{"formula": "β-strontium cyanamide", "xc": "HSEsol", "cell volume V (hexagonal axes, Z = 3) [Å³]": 201.2}
{"formula": "Cr₂Ru₃Ga", "sg": "P4/mmm", "xc": "SevenNet-0 (machine-learned potential)", "cell volume V [Å³]": 79.53, "number of formula units Z": 1}
{"formula": "ice VIII (water)", "xc": "PBE+D3(BJ)", "cell volume V (24 atoms) [Å³]": 149.5}
{"formula": "Zr₂AuGa", "sg": "I4/mmm", "xc": "r²SCAN", "cell volume V (8 atoms) [Å³]": 152.9}
{"formula": "GeBi₂S₂Te₂", "sg": "Pmm2", "xc": "r²SCAN", "cell volume V (Z = 2) [Å³]": 435.5}
{"formula": "RuGa", "sg": "Immm", "xc": "HSE06", "cell volume V [Å³]": 113.0, "number of atoms in the cell": 8}
{"formula": "Y₂Pt", "sg": "Pnma", "xc": "PET-MAD-S 1.6 (machine-learned potential)", "cell volume V (Z = 4) [Å³]": 298.3}
{"formula": "ZrO₂ (zirconia)", "sg": "Pnma", "xc": "PBEsol", "cell volume V [Å³]": 169.6, "number of formula units Z": 4}
{"formula": "Li₃UN₃", "sg": "Pm3̄m", "xc": "r²SCAN", "cell volume V (Z = 1) [Å³]": 82.81}
{"formula": "GeSb2Se2Te2", "sg": "Imm2", "xc": "r²SCAN", "cell volume V (Z = 2) [Å³]": 422.7, "volume per atom [Å³]": 30.19}
{"formula": "ZrV₄W", "sg": "F4̄3m", "xc": "r²SCAN", "cell volume V [Å³]": 364.3, "number of atoms in the cell": 24}
{"formula": "PtAu2O5", "sg": "Imma", "xc": "r²SCAN", "cell volume V (Z = 4) [Å³]": 468.5}
{"formula": "CsNdCuTe₃", "sg": "Cmcm", "xc": "optB86b-vdW", "cell volume V (Z = 4) [Å³]": 847.4, "volume per atom [Å³]": 35.31}
{"formula": "KBrCl₂", "sg": "R3̄m", "xc": "vdW-DF2", "cell volume V (hexagonal axes) [Å³]": 361.4, "number of formula units Z": 3, "volume per atom [Å³]": 30.12}
{"formula": "ordered Ge₀.₃Si₀.₇", "sg": "Imm2", "xc": "OFR2", "cell volume V (20 atoms) [Å³]": 412.4, "volume per atom [Å³]": 20.62}
{"formula": "rutile-type ruthenium dioxide", "xc": "PET-MAD-S 1.6 (machine-learned potential)", "cell volume V [Å³]": 62.38, "number of atoms in the cell": 6}
{"formula": "Cr₄BeB₄", "sg": "Immm", "xc": "PBE", "cell volume V [Å³]": 150.5, "number of atoms in the cell": 18}
{"formula": "TlGaPAs", "sg": "R3m", "xc": "LDA", "cell volume V (hexagonal axes, Z = 3) [Å³]": 296.3, "volume per atom [Å³]": 24.69}
{"formula": "PbAg₂C₂O₆", "sg": "P3̄", "xc": "rev-vdW-DF2", "cell volume V (Z = 1) [Å³]": 160.4}
{"formula": "Pd₅CuIn₄", "sg": "P4/mmm", "xc": "PBEsol", "cell volume V [Å³]": 162.6, "number of atoms in the cell": 10, "volume per atom [Å³]": 16.26}
{"formula": "NbRuO₄", "sg": "Cmmm", "xc": "r²SCAN", "cell volume V (Z = 2) [Å³]": 134.2}
{"formula": "Mo6SnGa", "sg": "P4/mmm", "xc": "HSE06", "cell volume V (Z = 1) [Å³]": 126.0}
{"formula": "quartz (silica)", "sg": "P3₂21", "xc": "r2SCAN0", "cell volume V [Å³]": 112.8, "number of atoms in the cell": 9}
{"formula": "BeCd₃Se₂Te₂", "sg": "Pmm2", "xc": "PET-MAD-S 1.6 (machine-learned potential)", "cell volume V (8 atoms) [Å³]": 228.4}